At the r2SCAN level, ordered Ga$_{2}$Sb$_{0.5}$P$_{0.5}$Bi (space group I$\bar{4}$, #82) shows a crystal density of 6.348 g/cm³, an average nearest-neighbor distance of 2.515 Å, a cell length a of 6.072 Å, a lattice constant c of 12.06 Å and a mean Ga-site bond distance (CN = 4) of 2.630 Å.

At the optB88-vdW+U+SOC level, Gd2VAsO8 (space group Pmma) (2 + 2 superlattice) shows a total magnetic moment per atom of 1.16 μ_B/atom.

According to r2SCAN, monoclinic KRb2Cs3F6 (space group No. 12) has a main component V$_{zz}$ of the EFG tensor at Rb of 3.24 ×10²¹ V/m², a η$_{Q}$(Rb) of 0.03, a magnitude of C$_{Q}$(Rb) of 10.4 MHz, a frequency of the uppermost Rb NQR line of 5.23 MHz, a main component V$_{zz}$ of the EFG tensor at K of 0.76 ×10²¹ V/m² and a η$_{Q}$(K) of 0.13.

At the r2SCAN+U level, CsZnPuCl6 (space group P312) shows an occupied Pu 5f band centre relative to the VBM of -0.57 eV, an electron occupation of the 3p subshell per chlorine atom of 5.5 and an occupied Cl 3p band centre relative to the VBM of -2.72 eV.

According to r2SCAN, Hf$_{2}$RhTa (space group P4/mmm, #123) has a volume-specific absorption cross-section σ$_{abs}$/V of a small sphere in H₂O (400–700 nm) of 18 μm²/μm³ and a volume-specific absorption cross-section σ$_{abs}$/V of a small sphere in H₂O (700–1350 nm) of 4.2 μm²/μm³.

At the r2SCAN level, ordered Zr$_{0.25}$Ti$_{0.75}$N (space group Cmmm, #65) shows a mean atomic volume of 10.2 A^3/atom.

According to r2SCAN, Fr3WH7 (space group Fmm2) has a shortest W–H distance of 1.78 Å and a shortest Fr–H distance of 2.96 Å.

At the r2SCAN with HSE06 band edges level, interstitial H in tetragonal double perovskite GaO$_{6}$SbSr$_{2}$ (under the most favorable growth conditions for the defect) shows an energy of formation for net charge +1 with the electron chemical potential at the VBM of -1.30 eV and an energy of formation for net charge 0 with the electron chemical potential at the VBM of 1.92 eV.